First-principles data

## I7 Na2 Rb1 Tl4 (I4/mmm)
HSE06 hybrid DFT results
magnetic moment: 0.00 μB per formula unit

## Cu3As2 (R-3m)
r2SCAN+rVV10 results
magnetic moment per formula unit: 0.00 μB

## Mn3Rh3Sn2 (P4mm)
LDA (VWN) results
remark: another spin order may be lower
magnetic moment per formula unit: 8.31 μB

## Br4 C3 Y4 (P2/m)
r2SCAN+D4 results
total spin moment per formula unit: 0.00 μB

## Cs3 Nb9 Sb7 (Amm2)
r2SCAN+rVV10 results
magnetic moment per formula unit: 0.00 μB

## N8 Na1 Sr3 Ti2 V2 (P4mm)
r2SCAN meta-GGA results
total magnetic moment per formula unit: 0.00 μB

## N1 Ni1 V3 (Cmcm)
DFT (PBE) results
magnetic moment: 0.00 μB per formula unit

## La2Co4Sb3As (Amm2)
DFT-LDA results
remark: another spin order may be lower
total magnetization per formula unit: 3.08 μB

## Ag2 Pt1 (P63/mmc)
r2SCAN meta-GGA results
magnetic moment: 0.00 μB/formula unit

## Li3Mg2FeO6 (C2/m)
r2SCAN+U results
remark: the magnetic order is undecided
total magnetic moment per formula unit: 3.0 μB

## C5 Mn2 Si1 Ti4 (P63/mmc)
r2SCAN meta-GGA results
magnetic moment: 0.00 μB per formula unit

## Nb6Ni16Si7 G phase
r2SCAN meta-GGA results
total magnetic moment: 0.00 μB per formula unit

## Co2 Ni5 Ru2 (C2/m)
DFT (PBEsol) results
remark: another spin order may be lower
net magnetic moment: 4.56 μB/formula unit

## Na1 O4 Ti5 (R-3m)
r2SCAN+rVV10 results
net magnetic moment: 0.00 μB per formula unit

## Co1 Fe1 Ni1 Pd1 (Pmmm)
DFT (PBE) results
remark: another spin order may be lower
net moment per formula unit: 5.54 μB

## Ba2 O7 Se2 (P21/c)
r2SCANh results
total spin moment per formula unit: 0.00 μB

## Rb2AgI (P4/mmm)
r2SCAN+rVV10 results
magnetic moment: 0.00 μB/formula unit

## Al2SnTe (I-42d)
HSEsol results
net magnetic moment: 0.00 μB/formula unit

## Ba3 Hf2 O7 (I4/mmm)
r2SCAN meta-GGA results
total spin moment: 0.00 μB per formula unit

## Sr2LuO2(BO3) (Pm)
HSE06 hybrid DFT results
net moment: 0.00 μB/formula unit

## Mn3 Na2 O4 (C2/c)
PBE+U results
total spin moment per formula unit: 0.00 μB

## S1 Tl2 (P31m)
vdW-DF-cx results
total magnetic moment per formula unit: 0.00 μB

## B2 Co9 Si4 (I-42m)
r2SCAN meta-GGA results
net moment: 6.37 μB/formula unit

## F4 O1 Rb2 Sn1 (P4/mmm)
r2SCAN+rVV10 results
magnetic moment: 0.00 μB/formula unit

## Au3 Ca2 La1 (P21/m)
r2SCAN meta-GGA results
magnetic moment: 0.00 μB per formula unit

## Mg2 O3 V1 (P-3m1)
r2SCAN meta-GGA results
total magnetization per formula unit: 0.00 μB

## Fe1 Pt2 Zr1 (C2/m)
DFT-LDA results
remark: another spin order may be lower
magnetic moment: 1.86 μB per formula unit

## Al2 Ce1 Pd5 (I4/mmm)
r2SCAN meta-GGA results
net magnetic moment: 0.83 μB per formula unit

## Au2 Mg1 (Cmcm)
r2SCAN meta-GGA results
total magnetization per formula unit: 0.00 μB

## Al4 As1 Sb3 (P-43m)
r2SCAN+rVV10 results
M_tot: 0.00 μB per formula unit

## Ba6 Hf1 S6 Te4 (P-3)
r2SCAN+rVV10 results
net moment: 0.00 μB/formula unit

## Mn2 Pt1 (Cmmm)
r2SCAN meta-GGA results
magnetic moment: 0.00 μB per formula unit